## FeAg3C6N6 (P-31m, No. 162)
MACE-MPA-0 (machine-learned potential) results
cell volume V: 275.8 Å³
number of formula units Z: 1
volume per atom: 17.24 Å³

## Rb2ZnO2 (I4/mmm, No. 139)
PET-OMat-S (machine-learned potential) results
volume of the unit cell: 243.6 Å³
number of atoms in the cell: 10

## HfNF (F-43m, No. 216)
r²SCAN results
cell volume: 136.0 Å³
number of atoms in the cell: 12

## Cs2TaCl6 (P-3m1, No. 164)
r²SCAN results
volume of the conventional unit cell (Z = 1): 271.8 Å³
volume per atom: 30.20 Å³

## Cs6NpO6 (R-3, No. 148)
r2SCAN+U results
volume of the unit cell (hexagonal axes, 39 atoms): 974.2 Å³

## Cu2HgSiS2Se2 (Fmm2)
PET-OMAD-S (machine-learned potential) results
cell volume (Z = 4): 650.5 Å³
volume per atom: 20.33 Å³

## Fe2ZrO5 (C2/c, No. 15)
r²SCAN results
unit cell volume (Z = 4): 361.3 Å³
volume per atom: 11.29 Å³

## NaLiNb2O6 (R3)
WC results
unit-cell volume (hexagonal axes, 30 atoms): 359.0 Å³

## Na3Sr2CaAsSb2 (Amm2, No. 38)
PBEsol+D3(BJ) results
unit cell volume: 489.0 Å³
number of formula units Z: 2

## La3O2F5 (Pnma, No. 62)
r²SCAN results
unit cell volume (Z = 4): 617.2 Å³
volume per atom: 15.43 Å³

## La4Ti3O12 (R-3, No. 148)
r²SCAN results
unit cell volume (hexagonal axes, 57 atoms): 702.2 Å³

## CoAl3 (P4/mmm, No. 123)
GGA-PBEsol results
unit-cell volume: 55.48 Å³
number of formula units Z: 1

## TiSn4O10 (P-1, No. 2)
r²SCAN results
volume of the conventional unit cell (30 atoms): 352.5 Å³

## Ce2FeRu3 (R-3m, No. 166)
r²SCAN results
unit cell volume (hexagonal axes): 315.0 Å³
number of formula units Z: 3

## Be2Br3Cl (Cm, No. 8)
r2SCAN+D3(BJ) results
unit cell volume (12 atoms): 304.9 Å³
volume per atom: 25.41 Å³

## VSeCl (P-3m1)
r2SCAN+rVV10 results
cell volume: 129.3 Å³
number of formula units Z: 2

## scheelite-type rubidium metaperiodate
rev-vdW-DF2 results
unit cell volume (Z = 4): 456.0 Å³

## Th2Co3 (Cmce, No. 64)
r²SCAN results
unit cell volume: 373.8 Å³
number of formula units Z: 4

## BiPd (P21/c, No. 14)
GGA-PBE results
volume of the conventional unit cell (16 atoms): 349.8 Å³

## Tl3Pb (Pm-3m, No. 221)
r²SCAN results
unit cell volume: 120.6 Å³
number of atoms in the cell: 4

## VTaCS2 (P3m1, No. 156)
r2SCAN+D3(BJ) results
unit cell volume (5 atoms): 73.36 Å³

## YTi2Al4 (I4/mmm, No. 139)
PET-OMat-S (machine-learned potential) results
unit cell volume (14 atoms): 257.4 Å³

## CsH2I (Pmmn, No. 59)
optB88-vdW results
volume of the unit cell: 242.6 Å³
number of formula units Z: 2

## Ta2BP (P63/mmc, No. 194)
PET-OMAD-S (machine-learned potential) results
unit cell volume: 110.2 Å³
number of formula units Z: 2
volume per atom: 13.77 Å³

## Cd4HgZnTe6 (P3m1, No. 156)
HSE06 results
unit cell volume: 411.7 Å³
number of formula units Z: 1

## AgBi2RuO8 (Cmmm, No. 65)
r²SCAN results
volume of the unit cell: 313.0 Å³
number of formula units Z: 2

## Ti2VSn (P42/mmc, No. 131)
GGA-PBEsol results
volume of the conventional unit cell (8 atoms): 132.1 Å³

## Hf4PdIn (P2/m, No. 10)
WC results
conventional cell volume (Z = 1): 121.3 Å³

## Pb4ZnSe5 (R-3m, No. 166)
GFN1-xTB (tight binding) results
cell volume V (hexagonal axes): 755.0 Å³
number of atoms in the cell: 30

## MnFeNi2B4 (Pmm2, No. 25)
r²SCAN results
cell volume V: 64.72 Å³
number of formula units Z: 1

## cobalt monoaluminide (R-3m, No. 166)
GGA-PBEsol results
conventional cell volume (hexagonal axes): 71.68 Å³
number of atoms in the cell: 6
volume per atom: 11.95 Å³

## Bi3AlO6 (P21, No. 4)
r2SCANh results
unit cell volume: 309.4 Å³
number of formula units Z: 2